Calculated properties

HgTl6 (R-3) | r2SCAN+rVV10 | unit cell volume (hexagonal axes, 21 atoms) 595.8 Å³